DFT results

According to r²SCAN+U, RbNi(SeO4)2 (R-3) has a magnetic moment per formula unit of 0.00 μB.
According to r²SCAN+D4, Ta3Nb2O11ClF (Pmmn) has a magnetic moment per formula unit of 0.00 μB.
At the r²SCAN level, NaMg5CdInO8 (P1) shows a magnetic moment per formula unit of 0.00 μB.
At the HSE06+D3 level, Cd2SeS (R3m) shows a magnetic moment per formula unit of 0.00 μB.
At the r²SCAN level, K2BaIrO4 (I-4m2) shows a magnetic moment per formula unit of 0.00 μB.
According to r²SCAN, Zr3SiN (Cmcm) has a magnetic moment per formula unit of 0.00 μB.
According to r²SCAN, Na2HgSn (P63/mmc) has a magnetic moment per formula unit of 0.00 μB.
According to GGA-PBE, SmLa (P4/mmm) (remark: another spin order may be lower) has a magnetic moment per formula unit of 6.42 μB.
At the r²SCAN level, BaPbCu2F8 (I422) shows a magnetic moment per formula unit of 0.00 μB.
According to r²SCAN+rVV10, langasite-type Ba3Zn3(TeO6)(PO4)2 has a magnetic moment per formula unit of 0.00 μB.
At the BLYP level, M-type hexaferrite SrFe12O19 (remark: in its own antiferromagnetic order) shows a magnetic moment per formula unit of 0.00 μB.
According to r²SCAN, CoSbSe (Pca21) has a magnetic moment per formula unit of 0.00 μB.
At the r²SCAN level, DyScCuAg3 (P4mm) (remark: 4f moments left out) shows a magnetic moment per formula unit of 0.00 μB.
At the r²SCAN level, Ti2V2Al (C2/m) shows a magnetic moment per formula unit of 0.00 μB.
At the GGA-PBE level, ε-Ti2N (P42/mnm) shows a magnetic moment per formula unit of 0.00 μB.
At the HSE06+D3 level, W5Te2Se2S6 (P-6) shows a magnetic moment per formula unit of 0.00 μB.
According to r²SCAN, Ti2FeRu5B2 (P4/mbm) has a magnetic moment per formula unit of 0.00 μB.
According to r²SCAN, MgHf23N12 (Pmm2) has a magnetic moment per formula unit of 0.00 μB.
According to r²SCAN, MnTi3N4 (R-3m) has a magnetic moment per formula unit of 0.00 μB.
At the r²SCAN level, KCr7O12 (R-3) shows a magnetic moment per formula unit of 19.0 μB.
According to GGA-PBE, RbAu5Sn4 (P-3m1) has a magnetic moment per formula unit of 0.00 μB.
According to r²SCAN, Hf3InP2 (P63/mmc) has a magnetic moment per formula unit of 0.00 μB.
According to r²SCAN, Ba2Cu2O5 (Pbam) has a magnetic moment per formula unit of 0.29 μB.
At the HSEsol level, BiCu8Mg4Ge4Te15 (Cm) shows a magnetic moment per formula unit of 0.00 μB.